Calculated properties

- Zn₄SeS₃ (P-43m): r2SCAN meta-GGA unit cell volume 162.7 Å³, number of formula units Z 1, volume per atom 20.34 Å³
- CsRh2B2 (I4/mmm): r²SCAN+rVV10 unit cell volume 200.4 Å³, number of formula units Z 2, volume per atom 20.04 Å³
- hexagonal LaH₃O₃ (P6₃/m): PET-OMat-S (machine-learned potential) unit cell volume 145.5 Å³, number of formula units Z 2, volume per atom 10.40 Å³
- dioptase (CuSiO₃·H₂O): revPBE+D3 cell volume V (hexagonal axes) 1450 Å³, number of atoms in the cell 144